crystal & symmetry & theory & effective mass of electrons in the (001) plane [m_0] & effective mass of electrons along the crystallographic c axis [m_0] \\
\hline
PbY2CdO6 & R3 & r2SCAN meta-GGA & 0.51 & 0.44 \\
Sn2PoS6 & P-31m & r2SCAN+rVV10 & 0.55 & 0.93 \\